Simulation summary

When CaRuRhP2 (space group I-4m2) is calculated with r²SCAN, the out-of-plane (c-axis) ρλ product is 15.44 10⁻¹⁶ Ω m².
When Zr2HfC2N (space group P-3m1) is calculated with r²SCAN, the out-of-plane (c-axis) ρλ product is 23.61 10⁻¹⁶ Ω m².
We ran r²SCAN on Mo3ZrGe2 (space group I4mm) (cell parameters taken from ZrTi3Ge2) and found that its out-of-plane (c-axis) ρλ product is 10.54 10⁻¹⁶ Ω m².
We ran GGA-PBEsol on GaAuNi2 (space group P4/mmm) and found that its out-of-plane (c-axis) ρλ product is 24.38 10⁻¹⁶ Ω m², its polycrystalline Poisson's ratio ν (Hill average) is 0.325, its longitudinal wave velocity of the polycrystalline aggregate is 4.838 km/s, its polycrystalline shear wave velocity is 2.466 km/s and its θD from the mean sound velocity is 351.9 K.
We ran r²SCAN on Rh3Lu2Ge (space group R-3m) and found that its out-of-plane (c-axis) ρλ product is 7.330 10⁻¹⁶ Ω m².
When SnAuMg2 (space group P4/mmm) is calculated with r²SCAN, the out-of-plane (c-axis) ρλ product is 10.75 10⁻¹⁶ Ω m².
We ran r²SCAN on ZnAu2Pd2 (space group I4/mmm) and found that its out-of-plane (c-axis) ρλ product is 11.79 10⁻¹⁶ Ω m².
We ran r²SCAN on SrMg2InGe (space group I4mm) and found that its out-of-plane (c-axis) ρλ product is 59.16 10⁻¹⁶ Ω m².